optB86b-vdW gives Ba₂PdTe [R3̄m] a conventional cell volume (hexagonal axes, 12 atoms) of 456.2 Å³ and a volume per atom of 38.02 Å³. r²SCAN predicts that Zn₃STe₂ [P3m1] has a unit cell volume (6 atoms) of 152.8 Å³ and a volume per atom of 25.46 Å³. GGA-PBEsol predicts that TaWMo2 [F-43m] has a unit-cell volume of 254.4 Å³ and a number of formula units Z of 4. vdW-DF2 gives Fe₇Co₃ [P3m1] a unit-cell volume of 123.4 Å³ and a number of atoms in the cell of 10. r²SCAN gives Mg₂AuGe [P4/mmm] a volume of the unit cell (4 atoms) of 71.64 Å³ and a volume per atom of 17.91 Å³. PET-OMat-S (machine-learned potential) predicts that Zr₂Co₂Ni [Immm] has a volume of the unit cell of 151.3 Å³, a number of formula units Z of 2 and a volume per atom of 15.13 Å³. r²SCAN gives Mg₃Ti₂O₇ [P1̄] a volume of the unit cell of 133.9 Å³ and a number of atoms in the cell of 12. rev-vdW-DF2 gives W₂NbS₄Te₂ [P3m1] a cell volume (9 atoms) of 188.3 Å³ and a volume per atom of 20.92 Å³.